Simulation summary

Compound, Symmetry, Theory, Result
BaMnSn₂F₈, "P1̄, triclinic", r2SCAN+U+rVV10, E_hull 76 meV per atom; calculated density 5.18 g cm⁻³; formation energy with SOC -2.946 eV atom⁻¹
Tl₃Br₅Cl, "C2/m, monoclinic", r2SCAN+rVV10, E_hull 59 meV per atom; cohesive energy 2.47 eV atom⁻¹; calculated density 5.86 g cm⁻³; formation energy with SOC -0.674 eV atom⁻¹
RbLi₂Br₃, "Immm, orthorhombic", r2SCAN+rVV10, E_hull 6 meV per atom; cohesive energy 3.24 eV atom⁻¹; calculated density 3.49 g cm⁻³
Na₃TlRh₂O₆, "C2/m, monoclinic", r2SCAN meta-GGA, E_hull 16 meV per atom; cohesive energy 4.06 eV atom⁻¹; calculated density 6.83 g cm⁻³; formation energy with SOC -1.283 eV atom⁻¹
SrMg₂N₂, "P3̄m1, trigonal", r2SCAN meta-GGA, E_hull 0.0 meV per atom; cohesive energy 3.83 eV atom⁻¹; calculated density 3.80 g cm⁻³
Ba2MgIrO6, Fm-3m, r2SCAN meta-GGA, E_hull 0.0 meV per atom; cohesive energy 5.31 eV atom⁻¹; calculated density 7.39 g cm⁻³; formation energy with SOC -2.321 eV atom⁻¹
CsRh(SO₄)₂, "P3̄, trigonal", r2SCAN meta-GGA, E_hull 0.0 meV per atom; cohesive energy 4.39 eV atom⁻¹; calculated density 3.97 g cm⁻³
LiAsF₆·H₂O, "Imma, orthorhombic", r2SCAN meta-GGA, E_hull 0.0 meV per atom; cohesive energy 3.74 eV atom⁻¹; calculated density 2.98 g cm⁻³